crystal  space group  system  theory  result
Zn4SSe2Te  #115  -  r²SCAN  lowest ω_opt(Γ) (< 0 if imaginary) 53.78 cm-1; lattice thermal conductivity at room temperature, averaged over x, y and z 11.23 W/m·K; κL (⊥ c, 300 K) 12.47 W/m·K; lattice thermal conductivity parallel to c (300 K) 8.753 W/m·K; κl,avg (300 K, no isotope scattering) 11.69 W/m·K
GaCoBa2  #160  -  rev-vdW-DF2  lowest ω_opt(Γ) (< 0 if imaginary) 37.41 cm-1
MgSrBaAs2  #36  -  PET-OMAD-S+D3(BJ) (machine-learned potential)  lowest ω_opt(Γ) (< 0 if imaginary) 67.16 cm-1; lattice thermal conductivity at room temperature, averaged over x, y and z 2.183 W/m·K; κl,avg (300 K, no isotope scattering) 2.193 W/m·K
Si4GeSn3  #3  uniaxial strain ∥ [001]: +2.4%  r²SCAN  lowest ω_opt(Γ) (< 0 if imaginary) 61.37 cm-1
GaAuTe2  #122  lattice parameters set to AgGaTe2 values  PBEsol  lowest ω_opt(Γ) (< 0 if imaginary) 24.02 cm-1
Fe5Ga  Cmmm  -  HSE06  lowest ω_opt(Γ) (< 0 if imaginary) 88.28 cm-1
Ag2CuAu3  #12  -  HSE06  lowest ω_opt(Γ) (< 0 if imaginary) 64.79 cm-1
InP  #194  under 2 GPa  HSE06  lowest ω_opt(Γ) (< 0 if imaginary) 72.33 cm-1
SnNi  #194  uniaxial strain ∥ [0001]: +0.75%  HSEsol  lowest ω_opt(Γ) (< 0 if imaginary) 140.9 cm-1
BiCaSe3  #12  lattice parameters set to BaBiSe3 values  PET-OMat-S (machine-learned potential)  lowest ω_opt(Γ) (< 0 if imaginary) -42.36 cm-1
Al2AsBi  #160  -  r²SCAN  lowest ω_opt(Γ) (< 0 if imaginary) 32.52 cm-1; lattice thermal conductivity at room temperature, averaged over x, y and z 15.70 W/m·K; κL (⊥ c, 300 K) 19.42 W/m·K; κl,avg (300 K, no isotope scattering) 15.70 W/m·K
AsSbOS2  P4/nmm  -  HSE06+D3(BJ)  lowest ω_opt(Γ) (< 0 if imaginary) -247.7 cm-1
B19′ TiNi  -  under +2.4% shear between [100] and [010]  PET-OMat-S (machine-learned potential)  lowest ω_opt(Γ) (< 0 if imaginary) 147.4 cm-1
Al3Cu3NbTa  #99  -  PBEsol  lowest ω_opt(Γ) (< 0 if imaginary) 113.1 cm-1; phonon-induced electrical resistivity parallel to the basal plane at room temperature 29.28 micro-ohm cm; phonon contribution to the c-axis resistivity at room temperature 65.38 micro-ohm cm; electron-phonon coupling constant λ 0.370; electron mean free path at room temperature 4.486 nm
GaTlMg2Li2O6  #5  (001) in-plane biaxial strain of +0.75%  PBEsol  lowest ω_opt(Γ) (< 0 if imaginary) 124.0 cm-1; relative permittivity εr (electronic contribution, averaged over directions) 4.488; long-wavelength index of refraction (isotropic average) 2.118
LiH4WNS4  I-4  -  MACE-MPA-0+D3(BJ) (machine-learned potential)  lowest ω_opt(Γ) (< 0 if imaginary) -55.80 cm-1
Ti2Mo2S5Se3  P3m1  +1.12% shear strain between [11-20] and [1-100]  rVV10  lowest ω_opt(Γ) (< 0 if imaginary) 14.39 cm-1
AlZr2C  #166  -  HSE06  lowest ω_opt(Γ) (< 0 if imaginary) 176.4 cm-1
Cu2HgSiSe4  I-42m  -4.5% biaxial strain in the (001) plane, other dimensions held  HSE06  lowest ω_opt(Γ) (< 0 if imaginary) 25.94 cm-1
Mg4KSb3  #123  -  PET-MAD-S 1.6+D3(BJ) (machine-learned potential)  lowest ω_opt(Γ) (< 0 if imaginary) 60.74 cm-1
Tl2Mg6N  #225  -  WC  lowest ω_opt(Γ) (< 0 if imaginary) 63.30 cm-1
SnHgSTe  #12  -  SevenNet-l3i5 (machine-learned potential)  lowest ω_opt(Γ) (< 0 if imaginary) -65.50 cm-1
AlInCdTe4  #82  lattice parameters set to ZnInAlTe4 values  PBEsol  lowest ω_opt(Γ) (< 0 if imaginary) 48.92 cm-1
Zn2NiCuSr  #63  -  MACE-MPA-0 (machine-learned potential)  lowest ω_opt(Γ) (< 0 if imaginary) 42.96 cm-1
Cu2MgB2  #139  -  MACE-MPA-0 (machine-learned potential)  lowest ω_opt(Γ) (< 0 if imaginary) 125.0 cm-1
MgCaSbCl  #166  -  PET-OMAD-S+D3(BJ) (machine-learned potential)  lowest ω_opt(Γ) (< 0 if imaginary) 66.31 cm-1
Nb2TaSi2C5  #156  -  PBEsol  lowest ω_opt(Γ) (< 0 if imaginary) 59.73 cm-1
Al2AuNi  #156  -  HSE06  lowest ω_opt(Γ) (< 0 if imaginary) 71.37 cm-1
HfSn2SiO8  #65  -  PET-MAD-S 1.6+D3(BJ) (machine-learned potential)  lowest ω_opt(Γ) (< 0 if imaginary) 85.37 cm-1; lattice thermal conductivity at room temperature, averaged over x, y and z 14.88 W/m·K; κl,avg (300 K, no isotope scattering) 15.14 W/m·K
NaO3  #4  under uniaxial strain of +1% in the [001] direction, other dimensions fixed  r²SCAN  lowest ω_opt(Γ) (< 0 if imaginary) 81.71 cm-1
cubic ZrMnF6  -  -  PET-OMat-S (machine-learned potential)  lowest ω_opt(Γ) (< 0 if imaginary) 22.08 cm-1
Al2InP3  #71  -  HSE06  lowest ω_opt(Γ) (< 0 if imaginary) 27.90 cm-1